Calculated properties

When orthorhombic Ti3Ta4W12Ru4Os4Sn3 (Amm2) is calculated with r2SCAN, the volume of the conventional unit cell is 951.6 Å³ and the number of atoms in the cell is 60.

When tetragonal LiAlSn2P4 (I-4) is calculated with PET-OMat-S (machine-learned potential), the volume of the conventional unit cell (16 atoms) is 374.3 Å³ and the volume per atom is 23.39 Å³.

When monoclinic V4Cd5O12 (C2/c) is calculated with MACE-MPA-0 (machine-learned potential), the volume of the conventional unit cell is 1100 Å³, the number of formula units Z is 4 and the volume per atom is 13.09 Å³.

We ran r2SCAN on orthorhombic HfPdCu2 (Pmmn) and found that its volume of the conventional unit cell is 117.1 Å³, its number of atoms in the cell is 8 and its volume per atom is 14.64 Å³.